Calculated properties

* PdPt2Se4 [Fd-3m]: DFT-r2SCAN nearest neighbours (Pd–Se) 2.49 Å, nearest neighbours (Pt–Se) 2.53 Å
* RhPd3B2 [C2/m]: DFT-r2SCAN nearest neighbours (Rh–B) 2.04 Å, nearest neighbours (Pd–B) 2.14 Å
* BiGe4Te5 [#71]: r2SCAN+rVV10 nearest neighbours (Ge–Te) 2.91 Å, nearest neighbours (Bi–Te) 3.01 Å
* C10H10N4NiS4 [#15]: r2SCAN+rVV10 nearest neighbours (C–H) 1.09 Å, nearest neighbours (C–N) 1.16 Å, nearest neighbours (C–C) 1.38 Å, nearest neighbours (C–S) 1.70 Å, nearest neighbours (Ni–S) 2.13 Å
* C17H14CuN5S [#2]: r2SCAN+rVV10 nearest neighbours (C–H) 1.08 Å, nearest neighbours (C–N) 1.18 Å, nearest neighbours (C–S) 1.64 Å, nearest neighbours (Cu–N) 1.91 Å
* SnAgSiSe4 [#82]: r2SCAN+rVV10 nearest neighbours (Si–Se) 2.28 Å, nearest neighbours (Ag–Se) 2.62 Å, nearest neighbours (Sn–Se) 2.74 Å
* Pt2IrRh2Co2 [#12]: DFT-r2SCAN nearest neighbours (Co–Co) 2.54 Å, nearest neighbours (Co–Rh) 2.55 Å, nearest neighbours (Co–Ir) 2.60 Å, nearest neighbours (Ir–Pt) 2.66 Å
* ZnTlLiCl4 [#11]: r2SCAN+rVV10 nearest neighbours (Zn–Cl) 2.22 Å, nearest neighbours (Li–Cl) 2.36 Å, nearest neighbours (Tl–Cl) 3.18 Å
* PtPd3Se8 [#166]: r2SCAN+rVV10 nearest neighbours (Pt–Se) 2.50 Å, nearest neighbours (Pd–Se) 2.51 Å
* ordered Ba1.5Ca0.5Sb [#71]: r2SCAN+rVV10 nearest neighbours (Ca–Sb) 3.48 Å, nearest neighbours (Ba–Sb) 3.52 Å
* NiCuLi2O4 [#15]: r2SCAN+U nearest neighbours (Cu–O) 1.84 Å, nearest neighbours (Ni–O) 1.88 Å, nearest neighbours (Li–O) 2.00 Å
* IrCoTi2Sb2 [#6]: DFT-r2SCAN nearest neighbours (Ti–Co) 2.50 Å, nearest neighbours (Co–Sb) 2.52 Å, nearest neighbours (Ti–Ir) 2.61 Å
* ordered Mg3In0.75Al0.25 [#123]: DFT-r2SCAN nearest neighbours (Mg–Al) 3.08 Å, nearest neighbours (Mg–Mg) 3.08 Å, nearest neighbours (Mg–In) 3.14 Å
* C6H5FN2O4 [#7]: r2SCAN+rVV10 nearest neighbours (H–O) 1.01 Å, nearest neighbours (H–N) 1.03 Å, nearest neighbours (C–H) 1.08 Å, nearest neighbours (C–O) 1.22 Å, nearest neighbours (C–F) 1.33 Å, nearest neighbours (C–N) 1.36 Å
* SrCaPt2Zn [Imm2]: DFT-r2SCAN nearest neighbours (Pt–Zn) 2.60 Å, nearest neighbours (Sr–Pt) 3.09 Å, nearest neighbours (Ca–Pt) 3.10 Å
* NbZrGe [#139]: DFT-r2SCAN nearest neighbours (Nb–Nb) 2.73 Å, nearest neighbours (Nb–Ge) 2.79 Å, nearest neighbours (Zr–Ge) 2.80 Å